DFT results

## amorphous FeP (atomic ratio Fe:P = 84:16)
r2SCAN meta-GGA results
remark: a learned potential made the glass; this method failed its lab check
phonon thermal conductivity at 300 K: 0.93 W/m-K

## amorphous Fe81B11Co8
r2SCAN meta-GGA results
remark: a learned potential made the glass; this method failed its lab check
phonon thermal conductivity at 300 K: 0.96 W/m-K

## amorphous FeCoZrGa (atomic ratio Fe:Co:Zr:Ga = 59:21:13:7)
r2SCAN meta-GGA results
remark: a learned potential made the glass; this method failed its lab check
phonon thermal conductivity at 300 K: 0.81 W/m-K